Formula  Space group  System  expt.  Method  Remark  Result
β-Sn  I41/amd  +4.5% biaxial strain in the (001) plane, other dimensions held  -  SevenNet-0 (machine-learned potential)  -  energy relative to the unstrained cell 27.02 meV/atom; mean in-plane stress, positive in tension 2.946 GPa
TlBiF4  P3121  -  -  PBE  -  formation energy -2.21 eV/atom
Li2PtSb  F-43m  -  -  PBE  -  lattice constant a 6.355 Å
CoKNaO3  P21  -  -  HSE06  -  calculated band gap 3.05 eV
cubic spinel cadmium dichromium tetraoxide  -  double counting: following, kelvin: 600  -  PBEsol+DMFT at 600 K  -  magnetic ions' share of the states at the poorer edge of the gap by DMFT, taken as 0 if there is no gap or a wide band sets it 82 %; mean lasting moment of the Cr atoms by DMFT 2.9 μB
nickel dichloride (NiCl2)  Fd-3m  -  NiCl2 (R-3m): bulk modulus = 25.3 GPa  r2SCAN+U  -  bulk modulus 37 GPa
hafnium monocarbide (HfC)  P63mc  neutral missing Hf atom (site 2 of 2), 32-atom supercell  -  HSE06@PBE  -  calculated widest gap near the Fermi level 0.847 eV; calculated gap between filled and empty levels 0.344 eV
CaHg2Pt  Cmcm  -  -  r²SCAN  -  formation energy -0.58 eV/atom
Sb5Te4  C2/m  wavelength: 633, thickness: 10  -  PBEsol, from the optical spectrum  -  plasma energy of the free electrons 4.17 eV
Cu4B12S7  I212121  -  -  r2SCANh  -  calculated least direct gap 1.92 eV; density 3.42 g/cm³
AlCu  -  (110) film, about 8 Å thick, with Ni for the outermost Al  -  PBE  doubtful  density of states within about 0.2 eV of the Fermi level 0.550 states/eV per atom
monoclinic dilithium carbonate  -  -  -  DD-r2SCANH  -  excess of the least direct gap over the band gap by DD-r2SCANH 0.42 eV